Computed values

We ran PBEsol+DMFT on intermetallic Zr3Co2Cu [P4/mmm, #123] and found that its electronic specific heat coefficient is 16.854 mJ/(mol K²).
When VS [Pnma] is calculated with PBEsol+DMFT, the electronic specific heat coefficient is 7.684 mJ/(mol K²).
We ran PBEsol+DMFT on intermetallic Pd3Al [P4/mbm, #127] and found that its electronic specific heat coefficient is 3.396 mJ/(mol K²).
We ran PBEsol+DMFT on intermetallic Zr4RuAu [P4/mmm, #123] and found that its electronic specific heat coefficient is 8.016 mJ/(mol K²).
We ran PBEsol+DMFT on rubidium niobium iodide (Rb2NbI6) [Fm-3m, #225] and found that its electronic specific heat coefficient is 63.054 mJ/(mol K²).
We ran PBEsol+DMFT on VHf3S4Te4 [P3m1] and found that its electronic specific heat coefficient is 19.76 mJ/(mol K²).
We ran PBEsol+DMFT on intermetallic TiAlCoCu2 [Cmcm, #63] and found that its electronic specific heat coefficient is 11.330 mJ/(mol K²).
When intermetallic PtNi3 [R-3m, #166] is calculated with PBEsol+DMFT, the electronic specific heat coefficient is 40.92 mJ/(mol K²).
When vanadium platinum sulfide (VPt2S6) [P-3m1, #164] (at 2 GPa) is calculated with PBEsol+DMFT, the electronic specific heat coefficient is 37.377 mJ/(mol K²).
When nickel aluminum germanide (NiAlGe) [F-43m, #216] is calculated with PBEsol+DMFT, the electronic specific heat coefficient is 2.406 mJ/(mol K²).
We ran PBEsol+DMFT on tungsten ruthenium germanide (WRu3Ge4) [R3, #146] and found that its electronic specific heat coefficient is 15.088 mJ/(mol K²).
When YTi2Co3 [P4/mmm] is calculated with PBEsol+DMFT, the electronic specific heat coefficient is 19.506 mJ/(mol K²).
When intermetallic TiTaFeCo [F-43m, #216] (-2% biaxial strain in the (001) plane) is calculated with PBEsol+DMFT, the electronic specific heat coefficient is 19.976 mJ/(mol K²).
When hafnium titanium silicide (HfTiSi2) [Amm2, #38] is calculated with PBEsol+DMFT, the electronic specific heat coefficient is 3.076 mJ/(mol K²).
When TaMoSSe3 [P3m1, #156] is calculated with PBEsol+DMFT, the electronic specific heat coefficient is 7.278 mJ/(mol K²).
When molybdenum silicide (MoSi) [P4/nmm, #129] (on the lattice of MoAl) is calculated with PBEsol+DMFT, the electronic specific heat coefficient is 1.500 mJ/(mol K²).
When intermetallic Lu3NiGa2Al3 [P-62m, #189] is calculated with PBEsol+DMFT, the electronic specific heat coefficient is 5.895 mJ/(mol K²).
We ran PBEsol+DMFT on the (100) surface plane of cobalt boride (Co2B) [I4/mcm, #140] (7.4 Å film) and found that its electronic specific heat coefficient is 50.43 mJ/(mol K²).
We ran PBEsol+DMFT on barium niobium sulfide (BaNbS3) [Pm-3m, #221] (+0.5% biaxial strain in the (001) plane) and found that its electronic specific heat coefficient is 4.065 mJ/(mol K²).
We ran PBEsol+DMFT on intermetallic TiCo5 [F-43m, #216] and found that its electronic specific heat coefficient is 89.28 mJ/(mol K²).
When TaRhCoZn [F-43m] (+1.2% biaxial strain in the (110) plane) is calculated with PBEsol+DMFT, the electronic specific heat coefficient is 13.392 mJ/(mol K²).
We ran PBEsol+DMFT on infinite-layer CaCuO2 (+1.6% biaxial strain in the (110) plane) and found that its electronic specific heat coefficient is 3.832 mJ/(mol K²).
When hafnium titanium iron germanide (Hf2TiFe4Ge4) [Immm, #71] is calculated with PBEsol+DMFT, the electronic specific heat coefficient is 54.16 mJ/(mol K²).
We ran PBEsol+DMFT on Mn3Ge2 [R-3m] and found that its electronic specific heat coefficient is 52.15 mJ/(mol K²).